Simulation summary

According to EAM (force field), Ta2Co [I4/mcm] (uniaxially strained by +3% along [110]) has an energy relative to the unstrained structure of 8.961 meV atom⁻¹ and an axial stress under uniaxial loading (tensile positive) of 6.235 GPa.

According to r2SCAN, Ni3Pt3Ga2 [Pmmm] has a Ni 3d partial density of states at the Fermi level per eV per Ni atom of 0.63, a Pt 5d partial density of states at the Fermi level per eV per Pt atom of 0.28, a Ga 4s partial density of states at the Fermi level per eV per Ga atom of 0.14 and a Ga 4p partial density of states at the Fermi level per eV per Ga atom of 0.13.

At the HSE06 level, Pb2SnF8 [C2/m] shows a heat of formation of -2.53 eV per atom.

At the PET-OMat-S (machine-learned potential) level, MnCo2Ga3 [P4/mmm] (biaxial ε_∥ = -1.2%, (110) plane) shows a lowest optical phonon frequency at Γ (imaginary shown as negative) of 99.82 cm⁻¹.

At the DD-PBE0 level, Cs3SO4H [P-43m] (-1% uniaxial strain along [111]) shows a theoretical minimum direct band gap of 5.804 eV.

At the r2SCAN level, Nb2MoSb [Ama2] shows a volume-normalised absorption cross-section of a small spherical particle in water over 400–700 nm of 9.2 μm²/μm³ and a volume-normalised absorption cross-section of a small spherical particle in water over 700–1350 nm of 3.2 μm²/μm³.

At the PET-OMat-S (machine-learned potential) level, Ni2Pd4Co3In3 [P3m1] shows a heat of formation of -0.07 eV per atom.

At the r2SCAN level, Co2PdSi2 [P4/mbm] (-1.2% biaxial strain in the (100) plane) shows a volume per atom of 11.4 Å3/atom.

At the r2SCAN level, VRhIrPt [Pmmm] shows a mean Bader effective charge Q_B of V of 1.37 e, a mean Bader effective charge Q_B of Rh of -0.20 e, a mean Bader effective charge Q_B of Ir of -0.53 e and a mean Bader effective charge Q_B of Pt of -0.65 e.

According to r2SCAN, BaScMg2 [P4/mmm] has a theoretical electronic band gap of 0.00 eV.

At the HSE06 level, BaBi2Ga2O7 [C2] shows an optical permittivity ε_opt of 3.53, a refr. index of 1.88, a n_max − n_min of 0.159, an electronic zero-frequency reflectivity R(0) of 0.093 and a clamped-ion polarisability of 23.4 Å³ per formula unit.

At the HSE06 level, Ag2ZrF6 [C2/c] shows a theoretical smallest direct band-gap energy E_g,dir of 4.30 eV and a theoretical fundamental gap including spin–orbit effects of 4.17 eV.

According to r²SCAN with HSE06 band edges, O vacancy in NaZnPO4 [P21/c] (site 4e at 0.31 0.64 0.09, in the growth that favours it most) (remark: further charges may be stable) has a defect formation energy at mid-gap of 1.30 eV.

According to r2SCAN, VPt2Au [P4/mmm] has a principal EFG component V_zz at the V site of 2.96 ×10²¹ V/m², an unsigned quadrupole coupling constant (QCC) of V of 3.72 MHz and a highest ν_NQR(V) of 0.784 MHz.

According to r2SCAN, CuZn2(PO4)2 [P-1] has a 45 component of the elastic stiffness tensor in Voigt notation of -7.2 GPa, a 46 component of the elastic stiffness tensor in Voigt notation of 3.2 GPa and a 56 component of the elastic stiffness tensor in Voigt notation of -5.9 GPa.

According to r2SCAN, BaSr2Au4 [Immm] has a modulus of elasticity in shear of 19.6 GPa, a Young's modulus (Y) of 51.5 GPa, a Poisson ratio (ν) of 0.31, a mass density of 8.96 g/cm3, a bulk modulus −V(∂P/∂V) of 45.5 GPa and a universal anisotropy of 0.33.